Simulation summary

- LaCeN2 (R-3m): r2SCAN bulk modulus 120 GPa
- LaAu2Ga2 (P4/nmm): r2SCAN nearest neighbours (Au–Ga) 2.52 Å, nearest neighbours (La–Ga) 3.40 Å
- CaCdAsF (P4/nmm): r2SCAN+rVV10 volume 19.0 Å³ per atom
- nickel ruthenium arsenide NiRu3As8 (P2/m): r2SCAN interband ε2 (3 eV) 18, interband ε2 (5 eV) 14